Computed values

orthorhombic Sr2Si in Pnma / Boltzmann equation in r2SCAN / share of the lattice thermal conductivity that is tunnelling between modes at 300 K by the Boltzmann equation in r2SCAN 8.79 % / ratio of the best direction's lattice thermal conductivity to the worst's at 300 K by the Boltzmann equation in r2SCAN 1.19 / lattice thermal conductivity in its worst direction at 300 K by the Boltzmann equation in r2SCAN 1.39 W/(m K) / mean width of the phonons, as a share of their frequency, at 300 K by the Boltzmann equation in r2SCAN 2.20 % / mean lattice thermal conductivity in r2SCAN at 300 K 1.5 W/(m K)
zinc polonide in F$\bar{4}$3m / Boltzmann equation in r2SCAN+rVV10 / share of the lattice thermal conductivity that is tunnelling between modes at 300 K by the Boltzmann equation in r2SCAN 1.00 % / ratio of the best direction's lattice thermal conductivity to the worst's at 300 K by the Boltzmann equation in r2SCAN 1.00 / lattice thermal conductivity in its worst direction at 300 K by the Boltzmann equation in r2SCAN 10.98 W/(m K) / mean width of the phonons, as a share of their frequency, at 300 K by the Boltzmann equation in r2SCAN 1.00 % / mean lattice thermal conductivity in r2SCAN with dispersion forces at 300 K 10.98 W/(m K)